| formula | space group | theory | result |
|---|---|---|---|
| NbWIr₆ | No. 123 | r²SCAN | states at the Fermi level per eV per atom of its element (Nb 4d) 0.36; states at the Fermi level per eV per atom of its element (W 5d) 0.45; states at the Fermi level per eV per atom of its element (Ir 5d) 0.36 |
| Sc2Co2Si | Immm | r²SCAN | states at the Fermi level per eV per atom of its element (Sc 3d) 0.50; states at the Fermi level per eV per atom of its element (Co 3d) 0.47; states at the Fermi level per eV per atom of its element (Si 3p) 0.25 |
| PtInTe₄ | No. 12 | r2SCAN+rVV10 | states at the Fermi level per eV per atom of its element (Pt 5d) 0.13; states at the Fermi level per eV per atom of its element (In 5s) 0.028; states at the Fermi level per eV per atom of its element (In 5p) 0.091; states at the Fermi level per eV per atom of its element (Te 5s) 0.016; states at the Fermi level per eV per atom of its element (Te 5p) 0.47 |
| Th₂OsInPb | No. 11 | r²SCAN | states at the Fermi level per eV per atom of its element (Pb 6p) 0.40 |
| AgBi₃ | No. 44 | r2SCAN+rVV10 | states at the Fermi level per eV per atom of its element (Ag 4d) 0.054; states at the Fermi level per eV per atom of its element (Bi 6s) 0.031; states at the Fermi level per eV per atom of its element (Bi 6p) 0.48 |
| Cs₃PdAu₂Br₉ | No. 164 | r2SCAN+rVV10 | states at the Fermi level per eV per atom of its element (Pd 4d) 0.53; states at the Fermi level per eV per atom of its element (Au 5d) 0.35; states at the Fermi level per eV per atom of its element (Br 4p) 0.20 |
| YSc2Al9 | P4/mmm | r²SCAN | states at the Fermi level per eV per atom of its element (Y 4d) 0.43; states at the Fermi level per eV per atom of its element (Sc 3d) 0.51; states at the Fermi level per eV per atom of its element (Al 3p) 0.17 |
| Zr₅Si₃B | No. 193 | r²SCAN | states at the Fermi level per eV per atom of its element (Zr 4d) 0.88; states at the Fermi level per eV per atom of its element (Si 3p) 0.15; states at the Fermi level per eV per atom of its element (B 2p) 0.30 |
| Na₃AgU₂Se₆ | No. 12 | r2SCAN+rVV10 | states at the Fermi level per eV per atom of its element (Ag 4d) 0.005; states at the Fermi level per eV per atom of its element (U 6d) 0.061; states at the Fermi level per eV per atom of its element (U 5f) 0.81; states at the Fermi level per eV per atom of its element (Se 4p) 0.041 |
| ZrTiRu | No. 63 | r²SCAN | states at the Fermi level per eV per atom of its element (Zr 4d) 0.52; states at the Fermi level per eV per atom of its element (Ti 3d) 1.14; states at the Fermi level per eV per atom of its element (Ru 4d) 0.28 |
| La₈Sb₃Te₄Se | No. 166 | r2SCAN+rVV10 | states at the Fermi level per eV per atom of its element (Se 4p) 0.037 |
| Zr₄CoP | No. 124 | r²SCAN | states at the Fermi level per eV per atom of its element (Zr 4d) 0.92; states at the Fermi level per eV per atom of its element (Co 3d) 0.69; states at the Fermi level per eV per atom of its element (P 3p) 0.16 |
| Sc₄FeRu₃ | No. 139 | r²SCAN | states at the Fermi level per eV per atom of its element (Sc 3d) 0.38; states at the Fermi level per eV per atom of its element (Fe 3d) 0.47; states at the Fermi level per eV per atom of its element (Ru 4d) 0.29 |
| Sc₄Ru₇Ge₆ | No. 229 | r²SCAN | states at the Fermi level per eV per atom of its element (Sc 3d) 0.26; states at the Fermi level per eV per atom of its element (Ru 4d) 1.14; states at the Fermi level per eV per atom of its element (Ge 4s) 0.020; states at the Fermi level per eV per atom of its element (Ge 4p) 0.27 |
| Ca₂Rh₂InSn₃ | No. 8 | r²SCAN | states at the Fermi level per eV per atom of its element (Ca 3d) 0.28; states at the Fermi level per eV per atom of its element (Rh 4d) 0.42; states at the Fermi level per eV per atom of its element (In 5s) 0.051; states at the Fermi level per eV per atom of its element (In 5p) 0.33; states at the Fermi level per eV per atom of its element (Sn 5s) 0.046; states at the Fermi level per eV per atom of its element (Sn 5p) 0.32 |
| LaRuC₂ | No. 38 | r²SCAN | states at the Fermi level per eV per atom of its element (La 5d) 0.23; states at the Fermi level per eV per atom of its element (La 4f) 0.077; states at the Fermi level per eV per atom of its element (Ru 4d) 0.73; states at the Fermi level per eV per atom of its element (C 2p) 0.15 |
| Y8C3Se4S | R-3m | r²SCAN | states at the Fermi level per eV per atom of its element (Y 4d) 0.37; states at the Fermi level per eV per atom of its element (C 2p) 0.074; states at the Fermi level per eV per atom of its element (Se 4p) 0.056; states at the Fermi level per eV per atom of its element (S 3p) 0.028 |
| LaTcSi | P4/nmm | r²SCAN | states at the Fermi level per eV per atom of its element (La 5d) 0.67; states at the Fermi level per eV per atom of its element (La 4f) 0.058; states at the Fermi level per eV per atom of its element (Tc 4d) 0.53; states at the Fermi level per eV per atom of its element (Si 3p) 0.17 |
| Sr₂In₃Sn₂ | No. 12 | r²SCAN | states at the Fermi level per eV per atom of its element (Sr 4d) 0.45; states at the Fermi level per eV per atom of its element (In 5s) 0.12; states at the Fermi level per eV per atom of its element (In 5p) 0.30; states at the Fermi level per eV per atom of its element (Sn 5s) 0.041; states at the Fermi level per eV per atom of its element (Sn 5p) 0.48 |
| Y₆SnAs₂Te₃ | No. 12 | r2SCAN+rVV10 | states at the Fermi level per eV per atom of its element (Te 5p) 0.078 |
| Sc₂RuGa₃ | No. 194 | r²SCAN | states at the Fermi level per eV per atom of its element (Sc 3d) 0.94; states at the Fermi level per eV per atom of its element (Ru 4d) 0.58; states at the Fermi level per eV per atom of its element (Ga 4s) 0.029; states at the Fermi level per eV per atom of its element (Ga 4p) 0.26 |
| Ti₈GaSb₂ | No. 12 | r²SCAN | states at the Fermi level per eV per atom of its element (Ti 3d) 0.62; states at the Fermi level per eV per atom of its element (Ga 4s) 0.005; states at the Fermi level per eV per atom of its element (Ga 4p) 0.11; states at the Fermi level per eV per atom of its element (Sb 5s) 0.010; states at the Fermi level per eV per atom of its element (Sb 5p) 0.10 |
| Ba2CuIO6 | I4/mmm | r²SCAN | states at the Fermi level per eV per atom of its element (Ba 5d) 0.001; states at the Fermi level per eV per atom of its element (Cu 3d) 0.84; states at the Fermi level per eV per atom of its element (I 5p) 0.011; states at the Fermi level per eV per atom of its element (O 2p) 0.048 |
| BaCaLa | P4/nmm | r²SCAN | states at the Fermi level per eV per atom of its element (Ba 5d) 1.13; states at the Fermi level per eV per atom of its element (Ca 3d) 0.46; states at the Fermi level per eV per atom of its element (La 5d) 0.82; states at the Fermi level per eV per atom of its element (La 4f) 0.067 |